{"compound": "half-Heusler TiCoAs", "space_group": "F-43m", "method": "r²SCAN", "constant-volume heat capacity (Cv, 50 K) [J/(mol K)]": 7.8, "constant-volume heat capacity (Cv, 100 K) [J/(mol K)]": 32.4, "constant-volume heat capacity (Cv, 200 K) [J/(mol K)]": 58.8, "constant-volume heat capacity (Cv, 298 K) [J/(mol K)]": 66.9, "constant-volume heat capacity (Cv, 600 K) [J/(mol K)]": 72.6, "constant-volume heat capacity (Cv, 1000 K) [J/(mol K)]": 74.1}
{"compound": "Heusler MgNi₂Sn", "method": "r²SCAN", "constant-volume heat capacity (Cv, 50 K) [J/(mol K)]": 28.8, "constant-volume heat capacity (Cv, 100 K) [J/(mol K)]": 62.4, "constant-volume heat capacity (Cv, 200 K) [J/(mol K)]": 86.8, "constant-volume heat capacity (Cv, 298 K) [J/(mol K)]": 93.6, "constant-volume heat capacity (Cv, 600 K) [J/(mol K)]": 98.0, "constant-volume heat capacity (Cv, 1000 K) [J/(mol K)]": 99.2}
{"compound": "GaC₄N₂H₄Cl₃", "space_group": "C2/c", "method": "r2SCAN+rVV10", "constant-volume heat capacity (Cv, 50 K) [J/(mol K)]": 52, "constant-volume heat capacity (Cv, 100 K) [J/(mol K)]": 95, "constant-volume heat capacity (Cv, 200 K) [J/(mol K)]": 143, "constant-volume heat capacity (Cv, 298 K) [J/(mol K)]": 176, "constant-volume heat capacity (Cv, 600 K) [J/(mol K)]": 248, "constant-volume heat capacity (Cv, 1000 K) [J/(mol K)]": 291}
{"compound": "K4EuP2S8", "space_group": "Ibam", "method": "r2SCAN+rVV10", "constant-volume heat capacity (Cv, 50 K) [J/(mol K)]": 126, "constant-volume heat capacity (Cv, 100 K) [J/(mol K)]": 224, "constant-volume heat capacity (Cv, 200 K) [J/(mol K)]": 302, "constant-volume heat capacity (Cv, 298 K) [J/(mol K)]": 334, "constant-volume heat capacity (Cv, 600 K) [J/(mol K)]": 363, "constant-volume heat capacity (Cv, 1000 K) [J/(mol K)]": 369}
{"compound": "CaIrO3-type sodium zinc fluoride (NaZnF3)", "method": "r²SCAN", "constant-volume heat capacity (Cv, 50 K) [J/(mol K)]": 19.0, "constant-volume heat capacity (Cv, 100 K) [J/(mol K)]": 56.0, "constant-volume heat capacity (Cv, 200 K) [J/(mol K)]": 96.0, "constant-volume heat capacity (Cv, 298 K) [J/(mol K)]": 110.0, "constant-volume heat capacity (Cv, 600 K) [J/(mol K)]": 120.5, "constant-volume heat capacity (Cv, 1000 K) [J/(mol K)]": 123.0}
{"compound": "Cd₄OF₆", "space_group": "P4₂/nmc", "method": "r²SCAN", "constant-volume heat capacity (Cv, 50 K) [J/(mol K)]": 57, "constant-volume heat capacity (Cv, 100 K) [J/(mol K)]": 136, "constant-volume heat capacity (Cv, 200 K) [J/(mol K)]": 214, "constant-volume heat capacity (Cv, 298 K) [J/(mol K)]": 243, "constant-volume heat capacity (Cv, 600 K) [J/(mol K)]": 266, "constant-volume heat capacity (Cv, 1000 K) [J/(mol K)]": 272}
{"compound": "TiGe2", "space_group": "P6222", "method": "r²SCAN", "constant-volume heat capacity (Cv, 50 K) [J/(mol K)]": 16.2, "constant-volume heat capacity (Cv, 100 K) [J/(mol K)]": 44.4, "constant-volume heat capacity (Cv, 200 K) [J/(mol K)]": 64.5, "constant-volume heat capacity (Cv, 298 K) [J/(mol K)]": 69.9, "constant-volume heat capacity (Cv, 600 K) [J/(mol K)]": 73.5, "constant-volume heat capacity (Cv, 1000 K) [J/(mol K)]": 74.4}
{"compound": "MgHgTe2", "space_group": "Pmn21", "method": "r2SCAN+rVV10", "constant-volume heat capacity (Cv, 50 K) [J/(mol K)]": 49.6, "constant-volume heat capacity (Cv, 100 K) [J/(mol K)]": 75.2, "constant-volume heat capacity (Cv, 200 K) [J/(mol K)]": 91.6, "constant-volume heat capacity (Cv, 298 K) [J/(mol K)]": 95.6, "constant-volume heat capacity (Cv, 600 K) [J/(mol K)]": 98.8, "constant-volume heat capacity (Cv, 1000 K) [J/(mol K)]": 99.6}
{"compound": "La₂ReO₅", "space_group": "I4/m", "method": "r²SCAN", "constant-volume heat capacity (Cv, 50 K) [J/(mol K)]": 32.0, "constant-volume heat capacity (Cv, 100 K) [J/(mol K)]": 76.8, "constant-volume heat capacity (Cv, 200 K) [J/(mol K)]": 135.2, "constant-volume heat capacity (Cv, 298 K) [J/(mol K)]": 162.4, "constant-volume heat capacity (Cv, 600 K) [J/(mol K)]": 188.0, "constant-volume heat capacity (Cv, 1000 K) [J/(mol K)]": 195.2}
{"compound": "Mo₃B₂", "space_group": "P4/mbm", "method": "r²SCAN", "constant-volume heat capacity (Cv, 50 K) [J/(mol K)]": 11.0, "constant-volume heat capacity (Cv, 100 K) [J/(mol K)]": 42.0, "constant-volume heat capacity (Cv, 200 K) [J/(mol K)]": 80.0, "constant-volume heat capacity (Cv, 298 K) [J/(mol K)]": 99.0, "constant-volume heat capacity (Cv, 600 K) [J/(mol K)]": 117.0, "constant-volume heat capacity (Cv, 1000 K) [J/(mol K)]": 122.0}
{"compound": "MgFeCrO₄", "space_group": "P4₁22", "method": "r2SCAN+U", "constant-volume heat capacity (Cv, 50 K) [J/(mol K)]": 8.4, "constant-volume heat capacity (Cv, 100 K) [J/(mol K)]": 36.4, "constant-volume heat capacity (Cv, 200 K) [J/(mol K)]": 95.2, "constant-volume heat capacity (Cv, 298 K) [J/(mol K)]": 128.1, "constant-volume heat capacity (Cv, 600 K) [J/(mol K)]": 160.3, "constant-volume heat capacity (Cv, 1000 K) [J/(mol K)]": 169.4}
{"compound": "Tl2Te3", "space_group": "C2/c", "method": "r2SCAN+rVV10", "constant-volume heat capacity (Cv, 50 K) [J/(mol K)]": 93.0, "constant-volume heat capacity (Cv, 100 K) [J/(mol K)]": 114.5, "constant-volume heat capacity (Cv, 200 K) [J/(mol K)]": 122.0, "constant-volume heat capacity (Cv, 298 K) [J/(mol K)]": 123.5, "constant-volume heat capacity (Cv, 600 K) [J/(mol K)]": 124.5, "constant-volume heat capacity (Cv, 1000 K) [J/(mol K)]": 124.5}
{"compound": "CsNa₂Be₆(BO₃)₅", "space_group": "C2", "method": "r²SCAN", "constant-volume heat capacity (Cv, 50 K) [J/(mol K)]": 67, "constant-volume heat capacity (Cv, 100 K) [J/(mol K)]": 154, "constant-volume heat capacity (Cv, 200 K) [J/(mol K)]": 296, "constant-volume heat capacity (Cv, 298 K) [J/(mol K)]": 406, "constant-volume heat capacity (Cv, 600 K) [J/(mol K)]": 589, "constant-volume heat capacity (Cv, 1000 K) [J/(mol K)]": 667}
{"compound": "NH4In(C2O4)2·2H2O", "space_group": "P6222", "method": "r2SCAN+rVV10", "constant-volume heat capacity (Cv, 50 K) [J/(mol K)]": 62, "constant-volume heat capacity (Cv, 100 K) [J/(mol K)]": 142, "constant-volume heat capacity (Cv, 200 K) [J/(mol K)]": 242, "constant-volume heat capacity (Cv, 298 K) [J/(mol K)]": 305, "constant-volume heat capacity (Cv, 600 K) [J/(mol K)]": 415, "constant-volume heat capacity (Cv, 1000 K) [J/(mol K)]": 487}
{"compound": "YCo₄B", "space_group": "P6/mmm", "method": "r²SCAN", "constant-volume heat capacity (Cv, 50 K) [J/(mol K)]": 24.6, "constant-volume heat capacity (Cv, 100 K) [J/(mol K)]": 72.6, "constant-volume heat capacity (Cv, 200 K) [J/(mol K)]": 115.2, "constant-volume heat capacity (Cv, 298 K) [J/(mol K)]": 131.4, "constant-volume heat capacity (Cv, 600 K) [J/(mol K)]": 144.6, "constant-volume heat capacity (Cv, 1000 K) [J/(mol K)]": 147.6}
{"compound": "Ca₂ScAlS₅", "space_group": "Cmc2₁", "method": "r²SCAN", "constant-volume heat capacity (Cv, 50 K) [J/(mol K)]": 39.6, "constant-volume heat capacity (Cv, 100 K) [J/(mol K)]": 110.7, "constant-volume heat capacity (Cv, 200 K) [J/(mol K)]": 178.2, "constant-volume heat capacity (Cv, 298 K) [J/(mol K)]": 200.7, "constant-volume heat capacity (Cv, 600 K) [J/(mol K)]": 217.8, "constant-volume heat capacity (Cv, 1000 K) [J/(mol K)]": 222.3}